Simulation summary

Cs6MgO4 (space group #186) by Slack's formula on r2SCAN+rVV10's elastic constants -> κ_lat at 300 K from Slack's equation 0.1 W/(m K)